Computed values

1. rhombohedral La₂Ni₅Cu₁₂ (R3̄m): r²SCAN conventional cell volume (hexagonal axes) 773.5 Å³, number of formula units Z 3